Calculated properties

Crystal, Space group, System, Method, Remark, Result, measured
tetragonal indium(III) sulfide, -, -, r2SCAN, -, single-crystal elastic constant C11 96.7 GPa; single-crystal elastic constant C12 27.6 GPa; single-crystal elastic constant C13 48.0 GPa; single-crystal elastic constant C33 73.8 GPa; single-crystal elastic constant C44 33.6 GPa; single-crystal elastic constant C66 10.6 GPa, -
hematite (iron(III) oxide), -, -, vdW-DF-cx, -, E_f -1.4 eV atom⁻¹, "formation enthalpy = -822.2 kJ/mol, or -1.704 eV/atom (trigonal, 293 K)"
Li₂Sn(OH)₆·2H₂O, No. 14, positive charge carriers (holes), r2SCAN + SOC, "The holes are so heavy that they may hop rather than move in bands, which the calculation assumes", thermoelectric power at room temperature and a carrier density of 1e+18 cm⁻³ 787 μV K⁻¹; thermoelectric power at room temperature and a carrier density of 1e+19 cm⁻³ 589 μV K⁻¹; thermoelectric power at room temperature and a carrier density of 1e+20 cm⁻³ 391 μV K⁻¹; thermoelectric power at room temperature and a carrier density of 1e+21 cm⁻³ 199 μV K⁻¹, -
MgAl2Te4, I-4, -, r2SCAN+rVV10, -, bulk elastic modulus 32 GPa, -